Calculated properties

trigonal Ti<sub>3</sub>GeO<sub>8</sub> (P3m1, No. 156) by MACE-MPA-0 (machine-learned potential) -> unit cell volume (12 atoms) 287.1 Å³
rhombohedral Sr<sub>4</sub>Th<sub>3</sub>Sn<sub>2</sub>As<sub>8</sub> (R-3m, No. 166) by r²SCAN+rVV10 -> unit cell volume (hexagonal axes) 1467 Å³, number of formula units Z 3, volume per atom 28.77 Å³
triclinic FeRh<sub>2</sub>Se<sub>4</sub> (P-1, No. 2) by PET-OMat-S (machine-learned potential) -> unit cell volume (Z = 1) 131.3 Å³
tetragonal UBi<sub>2</sub> (uranium dibismuthide) (P4/nmm, No. 129) by r²SCAN+rVV10 -> unit cell volume 182.1 Å³, number of atoms in the cell 6
cubic perovskite cesium strontium chloride by PET-OMAD-S (machine-learned potential) -> unit cell volume 176.4 Å³, number of atoms in the cell 5
orthorhombic HgZnCl<sub>4</sub> (I222, No. 23) by r²SCAN+rVV10 -> unit cell volume 316.2 Å³, number of atoms in the cell 12
tetragonal TiNi<sub>6</sub>In (P4/mmm, No. 123) by DFT-r2SCAN -> unit cell volume 95.80 Å³, number of formula units Z 1
cubic RhGe (rhodium monogermanide) (Pm-3m, No. 221) by SCAN -> unit cell volume 27.99 Å³, number of atoms in the cell 2
tetragonal K<sub>2</sub>SeI<sub>4</sub> (I4/mmm, No. 139) by DFT-r2SCAN -> unit cell volume (14 atoms) 611.2 Å³
orthorhombic Ti<sub>4</sub>GaC<sub>2</sub> (Cmcm, No. 63) by DFT-r2SCAN -> unit cell volume 363.7 Å³, number of formula units Z 4
Ge2SnSiO8 (P1) by DFT-PBEsol -> unit cell volume 217.9 Å³, number of atoms in the cell 12, volume per atom 18.16 Å³
TaWSi4 (P4/mmm) by DFT-PBE -> unit cell volume (Z = 1) 85.37 Å³
MgCd2STe2 (C2) by DFT-PBEsol -> unit cell volume 324.3 Å³, number of formula units Z 2
YHf2N3 (I4/mmm) by DFT-r2SCAN -> unit cell volume 148.5 Å³, number of atoms in the cell 12
Sc6SbSe4 (Cmcm) by DFT-r2SCAN -> unit cell volume (44 atoms) 942.0 Å³
orthorhombic Sr<sub>2</sub>HfZrO<sub>6</sub> (Amm2, No. 38) by DFT-PBEsol -> unit cell volume 279.4 Å³, number of formula units Z 2
monoclinic Sn<sub>3</sub>CdO<sub>4</sub> (C2/m, No. 12) by DFT (LDA) (remark: doubtful: it relaxed to a cell whose proportions differ from the given one's by over 8%) -> unit cell volume (32 atoms) 507.1 Å³
monoclinic Ba<sub>5</sub>CaSi<sub>2</sub>O<sub>10</sub> (C2, No. 5) by DFT-r2SCAN -> unit cell volume 595.8 Å³, number of atoms in the cell 36
rhombohedral NaIF<sub>6</sub> (R-3, No. 148) by SevenNet-0 (machine-learned potential) (remark: doubtful: it relaxed to a cell whose proportions differ from the given one's by over 8%) -> unit cell volume (hexagonal axes, Z = 3) 379.0 Å³
tetragonal Mg<sub>2</sub>Ti<sub>3</sub>Ag (P4/mmm, No. 123) by DFT-PBEsol (remark: doubtful: it relaxed to a cell whose proportions differ from the given one's by over 8%) -> unit cell volume 107.0 Å³, number of formula units Z 1
LiBaBiS3 (Pnma) by DFT-r2SCAN -> unit cell volume (24 atoms) 593.3 Å³
CoPtFe6 (P-6m2) by MACE-MPA-0 (machine-learned potential) (remark: not the ground state) -> unit cell volume 100.5 Å³, number of atoms in the cell 8, volume per atom 12.56 Å³
tetragonal FeS (iron monosulfide) (P4/nmm, No. 129) by PET-OMat-S (machine-learned potential) (remark: not the ground state) -> unit cell volume (Z = 2) 58.89 Å³
tetragonal CaNi<sub>4</sub>Sn<sub>6</sub> (I-42m, No. 121) by DFT-r2SCAN -> unit cell volume 428.4 Å³, number of formula units Z 2, volume per atom 19.47 Å³
B2 titanium nickelide (Pm-3m, No. 221) by HSE06+D3 -> unit cell volume 26.18 Å³, number of formula units Z 1
rhombohedral LiBiO<sub>3</sub> (lithium bismuthate) (R-3c, No. 167) by MACE-MPA-0+D3(BJ) (machine-learned potential) -> unit cell volume (hexagonal axes, 30 atoms) 365.1 Å³
orthorhombic PbBi<sub>2</sub>O<sub>4</sub> (Cmcm, No. 63) by optB86b-vdW -> unit cell volume 497.0 Å³, number of formula units Z 4
trigonal MgZnPI (P3m1, No. 156) by AM05 -> unit cell volume 112.5 Å³, number of formula units Z 1, volume per atom 28.13 Å³
orthorhombic GeCl<sub>2</sub> (germanous chloride) (Pnma, No. 62) by HSE06+D3 -> unit cell volume (12 atoms) 378.5 Å³, volume per atom 31.54 Å³
orthorhombic MoSi<sub>2</sub> (moly disilicide) (Pnma, No. 62) by DFT-PBEsol -> unit cell volume (Z = 4) 167.5 Å³
TaIrCoAl (P4mm) by DFT-PBEsol -> unit cell volume (4 atoms) 54.15 Å³
monoclinic NaLiPb<sub>2</sub>S<sub>3</sub> (Cm, No. 8) by DFT-r2SCAN -> unit cell volume (Z = 2) 365.3 Å³